Calculated properties

r2SCAN meta-GGA run on Cr-Ru compound Cr3Ru [P4/mmm] finished: imaginary part of the interband dielectric function at 3 eV = 31, imaginary part of the interband dielectric function at 5 eV = 12
r²SCAN+rVV10 run on NaSn3Se4 (sodium tin selenide) [Cmmm] finished: bulk elastic modulus = 52 GPa